Stillinger-Weber (force field) gives monoclinic Cd3SSeTe (space group Cm) a volume of the conventional unit cell of 343.3 Å³ and a number of atoms in the cell of 12. MS0 predicts that cubic lead scandium niobate (space group Fm-3m) has a cell volume of 541.1 Å³, a number of atoms in the cell of 40 and a volume per atom of 13.53 Å³. PBEsol gives Sc3InN4 (space group Pmmn) a conventional cell volume of 184.0 Å³ and a number of atoms in the cell of 16. TM predicts that CaCu2P (space group I-4m2) has a unit-cell volume of 141.9 Å³ and a number of atoms in the cell of 8.